DFT results

Calculations on Th₄Pd₁₅Tl in #123 with r2SCAN meta-GGA yield a net magnetization of 0.0 Bohr magnetons per atom.
Calculations on Cu₂FeGa in #123 with r2SCAN meta-GGA yield a net magnetization of 0.0 Bohr magnetons per atom.
Calculations on TiW in #221 with r2SCAN meta-GGA yield a net magnetization of 0.0 Bohr magnetons per atom.
With r2SCAN meta-GGA, we obtain for HoAlB₄ in #191 (remark: 4f moments left out) a net magnetization of 0.0 Bohr magnetons per atom.
With r²SCAN+rVV10, we obtain for Cu₄SnTe₄ in #186 a net magnetization of 0.0 Bohr magnetons per atom.
With r2SCAN meta-GGA, we obtain for CoAgSnGe₂ in #113 a net magnetization of 0.0 Bohr magnetons per atom.
With M06-SX, we obtain for Ag₂CrS₂F in #164 (collinear uudd ordering) a net magnetization of 0.0 Bohr magnetons per atom.
Calculations on TiAg in Pm-3m with AM05 yield a net magnetization of 0.5 Bohr magnetons per atom.
Calculations on ZnMnO3 in R-3 with PBEsol+SOC yield a net magnetization of 0.6 Bohr magnetons per atom.
Calculations on RbUBS4 in P21/m with r2SCAN meta-GGA yield a net magnetization of 0.3 Bohr magnetons per atom.
With r²SCAN+U+rVV10, we obtain for Cu₃O₄ in #65 a net magnetization of 0.1 Bohr magnetons per atom.
Calculations on 1T-MnTe2 in P-3m1 with HSE06+D3 yield a net magnetization of 1.1 Bohr magnetons per atom.
With r²SCAN+U, we obtain for CsPu3F10 in C2/m a net magnetization of 1.1 Bohr magnetons per atom.
With HSEsol, we obtain for the (101̄0) facet of Zr₃CoAl₃Sn₂ in #189 (18.1 Å thin film) a net magnetization of 0.1 Bohr magnetons per atom.
Calculations on Ba5Ir2 in C2/c with r2SCAN meta-GGA yield a net magnetization of 0.0 Bohr magnetons per atom.
With r²SCAN+rVV10, we obtain for C₁₀H₁₀CuN₄O₆ in #14 a net magnetization of 0.0 Bohr magnetons per atom.
Calculations on ZnMn₂(PO₄)₂ in #15 with r²SCAN+U yield a net magnetization of 0.0 Bohr magnetons per atom.
With rev-vdW-DF2, we obtain for WBSe₃ in #160 a net magnetization of 0.0 Bohr magnetons per atom.
Calculations on CrAu2 in I4/mmm (+2.4% uniaxial strain along [001], other dimensions held) with DFT (PBEsol) yield a net magnetization of 0.0 Bohr magnetons per atom.
Calculations on Pb₃CdSe₄ in #221 with r²SCAN+rVV10 yield a net magnetization of 0.0 Bohr magnetons per atom.
Calculations on FePd₁₂Cu₃ in #123 with r2SCAN meta-GGA yield a net magnetization of 0.3 Bohr magnetons per atom.
Calculations on Cs₂Rb₆Pd in #164 with r²SCAN+rVV10 (remark: the magnetic order is undecided) yield a net magnetization of 0.1 Bohr magnetons per atom.
With r2SCAN meta-GGA, we obtain for ScZr₂Rh₂ in #139 a net magnetization of 0.0 Bohr magnetons per atom.
Calculations on Ce2GeBr2 in P-3m1 with r²SCAN+D3(BJ) (remark: doubtful: the cell isn't fully relaxed) yield a net magnetization of 0.4 Bohr magnetons per atom.